Simulation summary

Task: estimate the DFT-r2SCAN result for Pt3Zn3Ga (R-3m).
Answer: mean Bader charge (Pt) -0.86 e, mean Bader charge (Zn) 0.62 e and mean Bader charge (Ga) 0.73 e

Task: estimate the BEEF-vdW result for Ba3CaPd (Cm).
Answer: formation energy -0.29 eV per atom

Task: estimate the DFT-HSE06 result for AgZnAlS3 (Cm) (same cell size and shape as AgZnGaS3).
Answer: lowest optical phonon at the zone centre (negative if imaginary) 52.67 cm⁻¹

Task: estimate the DFT-r2SCAN result for BaSrGa4O8 (Imm2).
Answer: elastic constant (C11) 136 GPa, elastic constant (C12) 53.9 GPa, elastic constant (C13) 48.5 GPa, elastic constant (C22) 171 GPa, elastic constant (C23) 70.1 GPa and elastic constant (C33) 139 GPa

Q: What does r2SCAN+rVV10 give for YScC (C2/m)?
A: The elastic constant (C11) is 113 GPa, the elastic constant (C12) is 27.2 GPa, the elastic constant (C13) is 31.2 GPa, the elastic constant (C22) is 180 GPa, the elastic constant (C23) is 53.8 GPa and the elastic constant (C33) is 164 GPa.

Task: estimate the r2SCAN+rVV10 result for Cs3YSc2Te6 (C2/m).
Answer: distance to the next valence band 0.00 eV

Q: What does DFT-HSE06 give for Sr2CoSnO6 (P4/mmm)?
A: The calculated band gap is 0.00 eV.

Task: estimate the DFT-r2SCAN result for KFeNbSe3 (P21/m).
Answer: formation energy -0.99 eV per atom